Computed values

formula  symmetry  system  method  remark  result
Zr-Co-Fe glass (16.6 at.% Co and 16.6 at.% Fe, balance Zr)  -  -  r²SCAN  a learned potential made the glass; this method failed its lab check  lattice thermal conductivity κL at 300 K 0.65 W m-1 K-1
Sb3AsS6  Pmc21  -  HSE06 + SOC  -  intrinsic σ/τ along the a axis at 900 K 0.0034 ×10¹⁸ per Ω m s; relaxation-time-normalized electrical conductivity of the undoped crystal parallel to the b axis at 900 K 0.00058 ×10¹⁸ per Ω m s; c-axis electrical conductivity per relaxation time σ/τ of the undoped material at 900 K 0.00039 ×10¹⁸ per Ω m s
Bi4Te3Se3  R3m  -  r2SCAN+rVV10  -  G 19.2 GPa; E 47.9 GPa; lateral contraction ratio ν 0.25; ρ 7.56 g/cm^3; K 28.7 GPa; universal anisotropy 1.6
Ca3Rh7B2  R-3m  -  r²SCAN  -  C11 243 GPa; C12 94.2 GPa; C13 94.2 GPa; C33 244 GPa; C44 38.0 GPa; C14 5.3 GPa
NaLi5Br6  C2/m  -  r²SCAN  -  energy spacing of the two uppermost valence bands 0.00 eV
Sr2CrPaS6  P2_1/c  -  r²SCAN  -  electron band mass 8.70 m_0
RbScCr2O8  P-3m1  (10-12) slab, O termination above O and CrO2  r²SCAN  -  filled surface-state position with respect to the VB maximum 0.43 eV; isotropic part of the surface stress tensor (positive for tension) 0.3 N/m
Fr2PdPo2  Immm  -  r²SCAN  -  r²SCAN bandgap excluding SOC 0.62 eV
zirconium tungstate  P2_13  As_i defect  the study of a defect (r2SCAN, against HSE06's band edges)  -  defect formation energy for a midgap Fermi level, minimized over the allowed atomic chemical potentials 0.68 eV; interstitial formation energy at mid-gap (elemental reference) 0.68 eV
PbUHfO6  P-31c  -  r²SCAN  -  theoretical band gap 1.74 eV
LaBiO4  C2/c  Pm_La defect  r2SCAN with HSE06 band edges  4f levels left out  (4+/3+) level relative to the valence band maximum 0.51 eV; (4+/3+) level's depth below the conduction band minimum 1.94 eV
NiCu14Sn  Amm2  -  r²SCAN  -  plasma frequency 5.78 eV; rms band velocity at the Fermi level 6.81 ×10⁵ m/s; ρ·λ 10.8 ×10⁻¹⁶ Ω m²; lowest Drude plasma frequency 5.51 eV; max. plasma freq. 5.95 eV; electrical resistivity times electron mean free path (ρ·λ) for transport along the best axis 10.6 ×10⁻¹⁶ Ω m²
hexagonal Mn5Ge3(0001)/tetragonal HfO2(101) Schottky contact  -  -  r2SCAN+rVV10 with HSE06 band edges  this method failed a lab check: a barrier's change between two metals on one substrate  n-type barrier height 1.76 eV; p-type barrier height 4.54 eV
Zr6In2C  P4/mmm  -  r²SCAN  -  interband contribution to ε2 at 0.5 eV 64; interband contribution to ε2 at 0.75 eV 36; interband contribution to ε2 at 1 eV 29; interband contribution to ε2 at 1.25 eV 22; interband contribution to ε2 at 1.5 eV 18; interband contribution to ε2 at 2 eV 22
LiTl3U2Se6  C2/m  -  r2SCAN+rVV10  -  density of states at the Fermi level 0.19 per eV per atom
Ge2Se3  R-3m  at T = 600 K  r2SCAN+rVV10  -  100 × F_cubic/F_harmonic at classical thermal displacements 29; percent of heat-carrying phonon scattering due to four-phonon processes 11; coherences' conductivity κC as a percentage of total lattice thermal conductivity 12